DFT results

According to DFT-r2SCAN, Li4AlNbO6 (C2) has an effective electron mass at 14° to the a direction of 2.3 m_0, an electron effective mass along [010] of 2.5 m_0 and an electron effective mass at 14° from the normal to the ab plane of 11 m_0. At the r2SCAN+U level, Ge₂MgMnO₆ (C2/c) shows an electron effective mass at 3° from the normal to the ab plane of 0.35 m_0, an effective electron mass at 3° to the a direction of 0.38 m_0 and an electron effective mass along [010] of 0.40 m_0. According to DFT-r2SCAN, AsCa₂NaO (P4/mmm) has an in-plane (ab) electron effective mass of 0.52 m_0 and an electron mass parallel to the c-axis of 0.15 m_0. At the DFT-r2SCAN level, CuMg(SO4)2 (P21/c) shows an electron mass parallel to the c-axis of 6.9 m_0 and an electron effective mass along [010] of 9.1 m_0. According to DFT-r2SCAN, GaNa₂O₄Rh (P2/m) has a me*[100] of 0.51 m_0, an electron effective mass along [010] of 1.0 m_0 and a conduction-band effective mass normal to the (001) plane of 1.4 m_0. At the r2SCAN+U level, F₆NiTi (R3̄) shows an in-plane (ab) electron effective mass of 30 m_0 and an electron mass parallel to the c-axis of 38 m_0. At the r2SCAN+rVV10 level, C₈H₈N₂S (P1̄) shows an electron effective mass along [111̄] of 1.5 m_0, an electron effective mass me* at 9° to [11̄0] of 3.4 m_0 and an electron effective mass me* at 10° to [101] of 6.6 m_0. At the DFT-r2SCAN level, Sr2Re6S11 (R-3c) shows an in-plane (ab) electron effective mass of 5.3 m_0 and an electron mass parallel to the c-axis of 4.1 m_0. At the r2SCAN+rVV10 level, PbSe₂ (C2/m) shows an electron effective mass along [010] of 0.17 m_0, an electron effective mass me* at 7° to [101̄] of 0.34 m_0 and an electron effective mass me* at 18° to [101] of 0.67 m_0. According to r2SCAN+rVV10, ZnGa2Te2Se2 (C2) has an effective electron mass at 2° to the a direction of 0.18 m_0, an electron effective mass along [010] of 0.23 m_0 and an electron effective mass at 2° from the normal to the ab plane of 0.31 m_0. At the r2SCAN+rVV10 level, AsHRa (R3m) shows an in-plane (ab) electron effective mass of 0.52 m_0 and an electron mass parallel to the c-axis of 0.38 m_0. At the r2SCAN+U level, Fe₂KO₈Rb₃ (P3̄m1) shows an in-plane (ab) electron effective mass of 3.9 m_0. According to DFT-r2SCAN, triclinic MoO₄Zn has an effective electron mass at 10° to the a direction of 3.4 m_0, an electron effective mass at 28° from the normal to the ab plane of 4.8 m_0 and a me* at 28° from b of 16 m_0. At the DFT-r2SCAN level, CaCuGe₂O₆ (P2₁/c) shows an electron mass parallel to the c-axis of 19 m_0. According to r2SCAN+rVV10, AsS₂ (P2₁) has an electron effective mass along [010] of 0.30 m_0, a me* (23° from a*) of 1.5 m_0 and an electron effective mass along a direction 23° from [001] of 2.0 m_0. At the DFT-r2SCAN level, Al₂O₁₄P₄Sr (P1̄) shows an effective electron mass at 8° to the a direction of 0.55 m_0, an electron effective mass at 12° from the normal to the ac plane of 0.66 m_0 and an electron effective mass at 10° from the normal to the ab plane of 0.79 m_0. At the r2SCAN+U level, CuNiV4O12 (C2) shows an electron effective mass along [010] of 5.2 m_0, an effective electron mass at 17° to the a direction of 12 m_0 and an electron effective mass at 17° from the normal to the ab plane of 14 m_0. At the r2SCAN+rVV10 level, AlZrBr7 (Pc) shows an electron effective mass along [010] of 4.5 m_0 and an effective electron mass at 2° to the a direction of 14 m_0. At the DFT-r2SCAN level, F₅NaTc (C2/c) shows an electron mass parallel to the c-axis of 0.57 m_0 and an electron effective mass along [010] of 36 m_0. According to DFT-r2SCAN, RbZnPO4 (P21) has an electron effective mass along [010] of 0.47 m_0, an electron effective mass at 18° from the normal to the ab plane of 0.48 m_0 and an effective electron mass at 18° to the a direction of 0.52 m_0. According to DFT-r2SCAN, Na₃O₆Sc₂Tc (C2/m) has an effective electron mass at 3° to the a direction of 2.7 m_0, an electron effective mass at 3° from the normal to the ab plane of 11 m_0 and an electron effective mass along [010] of 13 m_0.